tetragonal Mn3Ge (I4/mmm) | r²SCAN | mean linear thermal expansion at 300 K: 22.0 ppm/K | fully quasi harmonic thermal expansion at 300 K: 31.0 ppm/K | electrons part of thermal expansion: 1.1 ppm/K | mean Gruneisen parameter at 300 K: 2.01 | thermal pressure at 300 K: 6.1 MPa/K | zero point swelling: 0.87 % of volume